According to r2SCAN+U, tetragonal In$_2$NpO$_6$ in P4$_2$/mnm, no. 136 has a 5s orbital population per In atom (occupied states) of 0.5, a band center ε_5s − E$_{VBM}$ of occupied In states of -5.01 eV, a 5p orbital population per In atom (occupied states) of 0.7, a band center ε_5p − E$_{VBM}$ of occupied In states of -3.16 eV, a 6d orbital population per Np atom (occupied states) of 1.6 and a band center ε_6d − E$_{VBM}$ of occupied Np states of -3.23 eV. According to r²SCAN, Ga2Al in C2/m has a 4s orbital population per Ga atom (occupied states) of 1.2, an occupied Ga 4s band center relative to the Fermi level of -5.69 eV, a 4p orbital population per Ga atom (occupied states) of 1.9, an occupied Ga 4p band center relative to the Fermi level of -4.22 eV, a 3p orbital population per Al atom (occupied states) of 1.9 and an occupied Al 3p band center relative to the Fermi level of -4.94 eV. At the r²SCAN level, tetragonal YCuPO in P4/nmm, no. 129 shows a 2p orbital population per O atom (occupied states) of 4.9 and an occupied O 2p band center relative to the Fermi level of -3.91 eV. At the r²SCAN level, orthorhombic La$_8$InGa$_2$ in Immm, no. 71 shows a 5p orbital population per In atom (occupied states) of 2.1, an occupied In 5p band center relative to the Fermi level of -1.46 eV, a 4s orbital population per Ga atom (occupied states) of 1.2, an occupied Ga 4s band center relative to the Fermi level of -5.91 eV, a 4p orbital population per Ga atom (occupied states) of 2.1 and an occupied Ga 4p band center relative to the Fermi level of -1.44 eV. At the r²SCAN level, Ca3Mg2Ag7 in R-3m shows a 4d orbital population per Ag atom (occupied states) of 9.9 and an occupied Ag 4d band center relative to the Fermi level of -5.03 eV. According to r2SCAN+rVV10, MnTi3S8 in R-3m has a 3d orbital population per Mn atom (occupied states) of 5.3, an occupied Mn 3d band center relative to the Fermi level of -3.81 eV, a 3d orbital population per Ti atom (occupied states) of 2.6, a 3p orbital population per S atom (occupied states) of 4.5 and an occupied S 3p band center relative to the Fermi level of -3.11 eV. According to r2SCAN+rVV10, triclinic NbSe$_2$Cl$_2$ in P$\bar{1}$, no. 2 has a 4d orbital population per Nb atom (occupied states) of 3.9, a 4p orbital population per Se atom (occupied states) of 4.0, a band center ε_4p − E$_{VBM}$ of occupied Se states of -3.57 eV, a 3p orbital population per Cl atom (occupied states) of 5.4 and a band center ε_3p − E$_{VBM}$ of occupied Cl states of -3.69 eV. According to r2SCAN+U, trigonal Rb$_3$Ce(AsO$_4$)$_2$ in P$\bar{3}$m1, no. 164 has a 4p orbital population per Rb atom (occupied states) of 6.0, a band center ε_4p − E$_{VBM}$ of occupied Rb states of -11.33 eV, a 5d orbital population per Ce atom (occupied states) of 1.2, a band center ε_5d − E$_{VBM}$ of occupied Ce states of -5.53 eV, a 4f orbital population per Ce atom (occupied states) of 1.2 and a band center ε_4f − E$_{VBM}$ of occupied Ce states of -0.35 eV. According to r²SCAN, cubic MnCo$_4$In in F$\bar{4}$3m, no. 216 has a 3d orbital population per Mn atom (occupied states) of 5.7, an occupied Mn 3d band center relative to the Fermi level of -2.74 eV, a 3d orbital population per Co atom (occupied states) of 7.8, an occupied Co 3d band center relative to the Fermi level of -2.89 eV, a 5s orbital population per In atom (occupied states) of 1.3 and an occupied In 5s band center relative to the Fermi level of -7.18 eV. At the r²SCAN level, tetragonal TaCo$_4$Zn$_3$ in I4/mmm, no. 139 shows a 5d orbital population per Ta atom (occupied states) of 4.3, an occupied Ta 5d band center relative to the Fermi level of -2.90 eV, a 3d orbital population per Co atom (occupied states) of 8.0, an occupied Co 3d band center relative to the Fermi level of -2.02 eV, a 3d orbital population per Zn atom (occupied states) of 9.9 and an occupied Zn 3d band center relative to the Fermi level of -7.22 eV. According to r²SCAN, hexagonal SrPd$_3$In$_2$ in P6$_3$/mmc, no. 194 has a 4d orbital population per Pd atom (occupied states) of 9.4, an occupied Pd 4d band center relative to the Fermi level of -2.93 eV, a 5s orbital population per In atom (occupied states) of 1.2, an occupied In 5s band center relative to the Fermi level of -5.80 eV, a 5p orbital population per In atom (occupied states) of 2.1 and an occupied In 5p band center relative to the Fermi level of -2.81 eV. According to r²SCAN, hexagonal LaCuGe in P$\bar{6}$m2, no. 187 has a 5d orbital population per La atom (occupied states) of 2.1, an occupied La 5d band center relative to the Fermi level of -2.32 eV, a 4f orbital population per La atom (occupied states) of 0.2, an occupied La 4f band center relative to the Fermi level of -1.61 eV, a 3d orbital population per Cu atom (occupied states) of 9.7 and an occupied Cu 3d band center relative to the Fermi level of -3.30 eV. At the r2SCAN+U level, orthorhombic AlCrO$_4$ in Cmmm, no. 65 shows a 3p orbital population per Al atom (occupied states) of 0.6, an occupied Al 3p band center relative to the Fermi level of -4.66 eV, a 3d orbital population per Cr atom (occupied states) of 3.9, an occupied Cr 3d band center relative to the Fermi level of -3.91 eV, a 2p orbital population per O atom (occupied states) of 4.9 and an occupied O 2p band center relative to the Fermi level of -3.38 eV. At the r²SCAN level, rhombohedral SrMg$_2$Al$_9$ in R$\bar{3}$m, no. 166 shows a 3p orbital population per Al atom (occupied states) of 2.4 and an occupied Al 3p band center relative to the Fermi level of -3.66 eV. At the r²SCAN level, tetragonal Y$_4$Al$_2$O in I4/mmm, no. 139 shows a 4d orbital population per Y atom (occupied states) of 1.8, an occupied Y 4d band center relative to the Fermi level of -2.05 eV, a 3p orbital population per Al atom (occupied states) of 2.6, an occupied Al 3p band center relative to the Fermi level of -1.42 eV, a 2p orbital population per O atom (occupied states) of 4.9 and an occupied O 2p band center relative to the Fermi level of -6.14 eV. At the r²SCAN level, orthorhombic Ho$_3$Ag$_4$Sn$_4$ in Immm, no. 71 shows a 5p orbital population per Sn atom (occupied states) of 3.2 and an occupied Sn 5p band center relative to the Fermi level of -2.77 eV. At the r²SCAN level, monoclinic ThB$_{12}$H$_{12}$ in Cc, no. 9 shows a 1s orbital population per H atom (occupied states) of 0.9 and a band center ε_1s − E$_{VBM}$ of occupied H states of -7.63 eV. According to r²SCAN, monoclinic KSmPdO$_3$ in C2/m, no. 12 has a 3p orbital population per K atom (occupied states) of 5.9, a band center ε_3p − E$_{VBM}$ of occupied K states of -13.05 eV, a 5d orbital population per Sm atom (occupied states) of 1.3, a band center ε_5d − E$_{VBM}$ of occupied Sm states of -3.26 eV, a 4d orbital population per Pd atom (occupied states) of 8.5 and a band center ε_4d − E$_{VBM}$ of occupied Pd states of -2.45 eV. At the r²SCAN level, trigonal Cs$_2$PdIrO$_6$ in P$\bar{3}$m1, no. 164 shows a 2p orbital population per O atom (occupied states) of 4.8 and a band center ε_2p − E$_{VBM}$ of occupied O states of -2.87 eV. At the r²SCAN level, monoclinic Co$_3$Sn$_4$ in C2/m, no. 12 shows a 3d orbital population per Co atom (occupied states) of 7.9, an occupied Co 3d band center relative to the Fermi level of -2.10 eV, a 5s orbital population per Sn atom (occupied states) of 1.5, an occupied Sn 5s band center relative to the Fermi level of -7.47 eV, a 5p orbital population per Sn atom (occupied states) of 2.7 and an occupied Sn 5p band center relative to the Fermi level of -3.55 eV. At the r²SCAN level, orthorhombic Hf$_4$GaC$_2$ in Cmcm, no. 63 shows a 2p orbital population per C atom (occupied states) of 3.4 and an occupied C 2p band center relative to the Fermi level of -3.27 eV. At the r²SCAN level, cubic Bi$_{12}$O$_{16}$(AsO$_4$) in I23, no. 197 shows a 4p orbital population per As atom (occupied states) of 1.2, an occupied As 4p band center relative to the Fermi level of -7.98 eV, a 2p orbital population per O atom (occupied states) of 4.8 and an occupied O 2p band center relative to the Fermi level of -5.42 eV. At the r²SCAN level, tetragonal La$_2$Pd$_3$InAl$_4$ in P$\bar{4}$m2, no. 115 shows a 5s orbital population per In atom (occupied states) of 1.0, an occupied In 5s band center relative to the Fermi level of -6.36 eV, a 5p orbital population per In atom (occupied states) of 2.2, an occupied In 5p band center relative to the Fermi level of -3.04 eV, a 3p orbital population per Al atom (occupied states) of 2.1 and an occupied Al 3p band center relative to the Fermi level of -2.53 eV. At the r2SCAN+rVV10 level, orthorhombic Sr$_2$SeBr$_2$F in Ibam, no. 72 shows a 4p orbital population per Se atom (occupied states) of 4.7, an occupied Se 4p band center relative to the Fermi level of -1.59 eV, a 4p orbital population per Br atom (occupied states) of 5.7, an occupied Br 4p band center relative to the Fermi level of -2.35 eV, a 2p orbital population per F atom (occupied states) of 5.8 and an occupied F 2p band center relative to the Fermi level of -4.74 eV.